r²SCAN+rVV10 run on MoS1.25Se0.75 [P6_3/mmc], configurationally random alloy finished: mean nearest neighbour distances (Mo–Se) = 2.52 Å, mean nearest neighbour distances (Mo–S) = 2.41 Å